r2SCAN gives Ag₂Au₇Ge₂ (space group Immm) a cell volume of 397.3 Å³, a number of formula units Z of 2 and a volume per atom of 18.06 Å³.